First-principles data

CoRu2Ag (P4/mmm) | BLYP+SOC | density of states within about 0.2 eV of the Fermi level: 1.306 states/eV per atom | largest spin moment on one atom: 0.680 μB | largest orbital moment on one atom, in size: 0.024 μB
HfTa4 intermetallic (C2/m, monoclinic) | r²SCAN | density of states within about 0.2 eV of the Fermi level: 1.412 states/eV per atom
BaSr2Ca4 intermetallic (P3m1, trigonal), (11-20) surface, slab thickness = 10.0 Å | r2SCAN+SOC | density of states within about 0.2 eV of the Fermi level: 1.350 states/eV per atom
zirconium vanadium carbide Zr2VC3 (Immm, orthorhombic) | MS-B86bl | density of states within about 0.2 eV of the Fermi level: 0.355 states/eV per atom
hafnium gallium boride Hf5Ga2B3 (R-3m, rhombohedral), with the lattice vectors of Hf5Ga2C3 | r²SCAN | density of states within about 0.2 eV of the Fermi level: 0.515 states/eV per atom
TiV2Cr intermetallic (P4/mmm, tetragonal) | mBEEF | density of states within about 0.2 eV of the Fermi level: 1.475 states/eV per atom | mean Fermi velocity: 2.929 10⁵ m/s
Nb7Ru intermetallic (Im-3m, cubic), +4.5% strain along [001], no Poisson relaxation | r2SCAN+SOC | density of states within about 0.2 eV of the Fermi level: 1.109 states/eV per atom | energy relative to the unstrained cell: 29.64 meV/atom | uniaxial stress, positive in tension: 11.75 GPa
lead zinc tin sulfide PbZn2SnS4 (Pmmm, orthorhombic), with the lattice vectors of PbCd2SnS4 | r²SCAN | density of states within about 0.2 eV of the Fermi level: 0.194 states/eV per atom
Mg13Mn (C2/m), (110) surface, 14.2 Å film | HSE (remark: not the ground state) | density of states within about 0.2 eV of the Fermi level: 0.358 states/eV per atom | largest spin moment on one atom: 4.208 μB
YCoIn5 intermetallic (P4/mmm, tetragonal) | GGA-PBEsol | density of states within about 0.2 eV of the Fermi level: 0.338 states/eV per atom
Ta6Te3S (Amm2, orthorhombic), uniaxial strain ∥ [010]: -3% | MGGAC | density of states within about 0.2 eV of the Fermi level: 0.552 states/eV per atom
titanium telluride Ti2Te (P63/mmc, hexagonal) | HSE03 | density of states within about 0.2 eV of the Fermi level: 0.547 states/eV per atom
CoPt2 (I4/mmm), on the lattice of CoCu2 | GGA-PBEsol (remark: doubtful) | density of states within about 0.2 eV of the Fermi level: 0.948 states/eV per atom
TiWS2Se2 (P-6m2, hexagonal), +1.2% (0001) biaxial strain | rev-vdW-DF2 (remark: doubtful: the average over energy may be far from the value at the Fermi level itself, and can even change the other way) | density of states within about 0.2 eV of the Fermi level: 0.493 states/eV per atom
CaLaIrZn intermetallic (Amm2, orthorhombic), uniaxial strain ∥ [001]: -1.5% | TM | density of states within about 0.2 eV of the Fermi level: 0.664 states/eV per atom | mean Fermi velocity: 3.602 10⁵ m/s
MgScNi intermetallic (P4/mmm, tetragonal) | GGA-PBEsol | density of states within about 0.2 eV of the Fermi level: 0.676 states/eV per atom
Pt3SiGe4 (R3m) | vdW-DF-cx | density of states within about 0.2 eV of the Fermi level: 0.397 states/eV per atom
scandium titanium nitride ScTiN2 (P4/mmm, tetragonal) | GGA-PBEsol | density of states within about 0.2 eV of the Fermi level: 0.282 states/eV per atom | mean Fermi velocity: 6.634 10⁵ m/s
WPt2Ni, (100) film, about 10 Å thick ({110} on the underlying tetragonal axes), with Pd for the outermost Ni | HSE | density of states within about 0.2 eV of the Fermi level: 0.473 states/eV per atom
zirconium sulfide ZrS (P4/nmm, tetragonal) | HSE03 | density of states within about 0.2 eV of the Fermi level: 0.576 states/eV per atom
magnesium mercury selenide MgHgSe2 (C2/m, monoclinic) | LDA (VWN) | density of states within about 0.2 eV of the Fermi level: 0.320 states/eV per atom
Ta3Sn intermetallic (Pm-3n, cubic), at 2 GPa | GGA-PBEsol | density of states within about 0.2 eV of the Fermi level: 1.154 states/eV per atom
vanadium nitride V3N2 (R-3c, rhombohedral), (0001) surface, slab thickness = 4.7 Å | r²SCAN | density of states within about 0.2 eV of the Fermi level: 1.248 states/eV per atom
Ge3Te4 (R-3m, rhombohedral) | rev-vdW-DF2 | density of states within about 0.2 eV of the Fermi level: 0.546 states/eV per atom
scandium indium selenide Sc4In3Se (Cmmm, orthorhombic), with the lattice vectors of Sc4In3Te | GGA-PBEsol | density of states within about 0.2 eV of the Fermi level: 0.673 states/eV per atom
Ru2CaSiP (I4mm, tetragonal) | mBEEF | density of states within about 0.2 eV of the Fermi level: 0.494 states/eV per atom
Sc2PBi (P63/mmc, hexagonal), at 1 GPa | GGA-PBEsol | density of states within about 0.2 eV of the Fermi level: 0.655 states/eV per atom
Fe2Pt2Al (C2/m) | GGA-PBEsol | density of states within about 0.2 eV of the Fermi level: 0.727 states/eV per atom | spin polarisation near the Fermi level: -44.57 % | shear modulus (Hill average): 63.28 GPa | Young's modulus (Hill average): 172.1 GPa | largest spin moment on one atom: 2.644 μB | Poisson's ratio (Hill average): 0.360
tungsten silicide WSi (P213, cubic), uniaxial strain ∥ [111]: +1.5% | TPSS | density of states within about 0.2 eV of the Fermi level: 0.586 states/eV per atom
Ba5AuZn4 intermetallic (P4/mmm, tetragonal), +1.5% strain along [100], no Poisson relaxation | r²SCAN | density of states within about 0.2 eV of the Fermi level: 0.878 states/eV per atom | energy relative to the unstrained cell: 1.167 meV/atom | uniaxial stress, positive in tension: 0.642 GPa
CaNi2Cd intermetallic (R-3m, rhombohedral) | TM | density of states within about 0.2 eV of the Fermi level: 0.516 states/eV per atom | mean Fermi velocity: 4.939 10⁵ m/s
Pd3Cu7 intermetallic (C2/m, monoclinic), uniaxial strain ∥ [001]: +1.2% | GGA-PBEsol | density of states within about 0.2 eV of the Fermi level: 0.341 states/eV per atom | energy relative to the unstrained cell: 1.030 meV/atom | uniaxial stress, positive in tension: 2.042 GPa